Compound; Space group; Theory; Electronic DOS in a window of about ±0.2 eV centered on the Fermi energy [states/eV per atom]
BeAg2SnO4; I-4; DFT (PBEsol); 0.336